Simulation summary

Crystal  Space group  System  Method  Remark  Result
tetragonal SrMoO4  -  point defect Li_Sr  r²SCAN with HSE06 band edges  -  photoluminescence linewidth at 300 K for recombination of a conduction-band electron with the defect in charge state 0 0.73 eV
Sr3RuSb3  P-6m2  -  r²SCAN  -  ΔEf -0.70 eV atom⁻¹
(AsCl3)3(Cl2)  Cm  -  r²SCAN+rVV10  -  electron effective mass for density of states calculations 24 m0; effective density of states for electrons at T = 300 K 3e+21 cm⁻³; energy of the next conduction band above the lowest one 1.30 eV; hole effective mass mp* 3.9 m0; density-of-states mass md* for holes 5.4 m0; effective density of states at the valence band edge at 300 K 3.1e+20 cm⁻³
BaAs2  P21/c  Ba vacancy, site 2a at 0 0 0, in the growth that favours it most  r²SCAN+rVV10 with HSE06 band edges  The perfect crystal gains by a distortion that a defect or a carrier set off in another calculation, so it is probably unstable at 0 K, and these numbers are for the undistorted form  formation energy (EF = Eg/2) 1.08 eV
KSrVSe4  P21/m, #11  -  r²SCAN+rVV10 shifted to the HSE06 gap  -  refractive index n (λ → ∞) 2.51; electronic part of the relative permittivity (εel) 6.31; refractive index at 589 nm 3.18; birefringence Δn at long wavelengths 0.141; 589 nm birefringence 0.613; optical absorption edge at 1 μm⁻¹ (direct transitions only) 2.13 eV
V6GaIr  Pm-3, #200  -  LDA  -  D(E) averaged from about 0.2 eV below to about 0.2 eV above EF 1.016 states/eV per atom
TaSeO5  P1, #1  -  HSE06  -  electronic part of the relative permittivity (εel) 3.33; refraction index 1.82; optical anisotropy Δn 0.071; reflectance R (hν < Eg) 0.085; αe 11.3 Å³ per formula unit
A15 V3Ge  -  +1.5% strain applied along the [110] axis  BLYP  -  D(E) averaged from about 0.2 eV below to about 0.2 eV above EF 1.562 states/eV per atom